Computed values

| Compound | Symmetry | Method | Calculated band gap [eV] |
|---|---|---|---|
| triclinic Ca2Al(OH)6I·2H2O | #1 | HSE06 | 5.52 |